Task: estimate the r2SCAN result for As3BN in #1.
Answer: magnetic moment per formula unit 0.00 μB

Q: What does r2SCAN give for titanium aluminum oxide (Ti2AlO) in #166?
A: The total magnetic moment is 0.00 μB/formula unit.

Task: estimate the HSE06 result for strontium beryllium fluoride (Sr2BeF6) in #164.
Answer: net magnetic moment 0.00 μB per formula unit

Q: What does optB86b-vdW give for the Mn-Co-Pt compound Mn2CoPt in #123?
A: The total spin moment per formula unit is 2.90 μB.